formula, space group, method, magnetization M [μB per atom]
monoclinic Lu₂CoGe₂, C2/m, r2SCAN, 0.00
Rb2MnBr4, P21/m, r2SCAN+U+rVV10, 0.00
CaLuAgTe3, R3m, r2SCAN+rVV10, 0.00
CuSnCl3, R3c, r2SCAN, 0.00
SrMnGaP, P4/nmm, r2SCAN+rVV10, 0.00
monoclinic Bi₅Ir₂O₁₂, C2/m, r2SCAN, 0.00
cubic LiVCoGe, F4̄3m, r2SCAN, 0.25
ZnMn2TiO6, R3, r2SCAN+rVV10, 0.20